DFT results

Ag(111)/TaN-terminated Ta2N(11−21) by r2SCAN+rVV10 -> work of separation 2.52 J m-2, effective work of adhesion min(W_sep, 2γ_metal) 2.48 J m-2, contact angle 0 degrees, interlayer distance at the interface 2.37 angstrom
RbAgMgS2 in Cmme by r2SCAN+rVV10 -> E_above_hull 4 meV/atom, atomisation energy per atom 3.55 eV per atom, density 3.70 g/cc
SrRuTeO6 in P-31c by N12 -> average volume per atom 14 Å³ per atom
C18H10F6 in P-1 by DFT-HSE06 -> computed min. direct gap 1.96 eV, computed SOC-corrected band gap 1.96 eV